Within HSE06, rhombohedral Ga4InP3As2 (space group R3m, rhombohedral) (+1% [11-20] uniaxial strain) is found to have a frequency of the lowest Γ-point optical mode (negative values denote imaginary frequencies) of 45.91 1/cm.
monoclinic GaSnSr2Si (space group Pm, monoclinic) was studied in PET-MAD-S 1.6 (machine-learned potential), where its frequency of the lowest Γ-point optical mode (negative values denote imaginary frequencies) equals 80.63 1/cm.
orthorhombic Rh2Re (space group Cmcm, orthorhombic) ((010) biaxial strain, ε = -1%) was studied in SevenNet-0 (machine-learned potential), where its frequency of the lowest Γ-point optical mode (negative values denote imaginary frequencies) equals 29.35 1/cm.
tetragonal BeLi2GeSe4 (space group I-4, tetragonal) was studied in PET-OMAD-S (machine-learned potential), where its frequency of the lowest Γ-point optical mode (negative values denote imaginary frequencies) equals 68.58 1/cm.
Within PET-MAD-S 1.6 (machine-learned potential), rhombohedral BiRb2CsF6 (space group R3, rhombohedral) is found to have a frequency of the lowest Γ-point optical mode (negative values denote imaginary frequencies) of 60.77 1/cm.
orthorhombic Mo4WTa (space group Cmmm, orthorhombic) was studied in PBEsol, where its frequency of the lowest Γ-point optical mode (negative values denote imaginary frequencies) equals 145.7 1/cm.
tetragonal Ru2NbV3 (space group P4/mmm, tetragonal) was studied in PET-OMAD-S (machine-learned potential), where its frequency of the lowest Γ-point optical mode (negative values denote imaginary frequencies) equals 102.4 1/cm.
Within PET-OMat-S (machine-learned potential), orthorhombic Ag4SrBa (space group Immm, orthorhombic) is found to have a frequency of the lowest Γ-point optical mode (negative values denote imaginary frequencies) of 17.77 1/cm.